Simulation summary

* zircon-type terbium orthoarsenate: DFT-r2SCAN electron–LO-phonon coupling constant α_e 1.98, electron polaron binding energy E_p 124 meV, polaronic electron mass 0.67 m_e, average longitudinal optical (LO) phonon energy 61 meV
* BZT (barium zinc tantalum oxide): DFT-r2SCAN electron–LO-phonon coupling constant α_e 2.73, electron polaron binding energy E_p 193 meV, polaronic electron mass 1.6 m_e, valence-band Fröhlich constant 3.88, binding energy of the hole polaron 279 meV, m* (hole polaron) 5.0 m_e
* orthorhombic CaSnO3 (calcium metastannate) in Imma: DFT-r2SCAN electron–LO-phonon coupling constant α_e 2.40, electron polaron binding energy E_p 123 meV, polaronic electron mass 0.62 m_e, valence-band Fröhlich constant 5.89, average longitudinal optical (LO) phonon energy 50 meV
* Ca4BiNTe in Cmcm: r²SCAN+rVV10 and r²SCAN electron–LO-phonon coupling constant α_e 0.866, electron polaron binding energy E_p 30 meV, polaronic electron mass 0.37 m_e, valence-band Fröhlich constant 0.874, binding energy of the hole polaron 30 meV, m* (hole polaron) 0.39 m_e
* cubic strontium difluoride: DFT-r2SCAN electron–LO-phonon coupling constant α_e 3.82, electron polaron binding energy E_p 194 meV, polaronic electron mass 1.3 m_e, valence-band Fröhlich constant 9.48, average longitudinal optical (LO) phonon energy 48 meV
* chalcopyrite-type zinc tin diphosphide: DFT-r2SCAN electron–LO-phonon coupling constant α_e 0.095, electron polaron binding energy E_p 4.0 meV, polaronic electron mass 0.10 m_e, valence-band Fröhlich constant 0.201, binding energy of the hole polaron 8.4 meV, m* (hole polaron) 0.48 m_e
* NaTbO2 in I41/amd: DFT-r2SCAN electron–LO-phonon coupling constant α_e 2.25, electron polaron binding energy E_p 139 meV, polaronic electron mass 0.64 m_e, average longitudinal optical (LO) phonon energy 60 meV
* PbBiO2Cl in Cmcm: DFT-r2SCAN electron–LO-phonon coupling constant α_e 1.82, electron polaron binding energy E_p 70 meV, polaronic electron mass 0.49 m_e, average longitudinal optical (LO) phonon energy 38 meV
* double perovskite Ca2AlNbO6: DFT-r2SCAN electron–LO-phonon coupling constant α_e 3.48, electron polaron binding energy E_p 305 meV, average longitudinal optical (LO) phonon energy 83 meV
* VIrGe in F-43m: DFT-r2SCAN electron–LO-phonon coupling constant α_e 0.178, electron polaron binding energy E_p 6.4 meV, polaronic electron mass 0.45 m_e, valence-band Fröhlich constant 0.249, binding energy of the hole polaron 9.0 meV, m* (hole polaron) 0.95 m_e
* monoclinic BaI2·2H2O in C2/c: DFT-r2SCAN electron–LO-phonon coupling constant α_e 3.03, electron polaron binding energy E_p 58 meV, polaronic electron mass 0.57 m_e, valence-band Fröhlich constant 6.94, average longitudinal optical (LO) phonon energy 18 meV
* monoclinic LiGaSi2O6 in C2/c: DFT-r2SCAN electron–LO-phonon coupling constant α_e 2.12, electron polaron binding energy E_p 171 meV, polaronic electron mass 0.69 m_e, valence-band Fröhlich constant 6.56, average longitudinal optical (LO) phonon energy 78 meV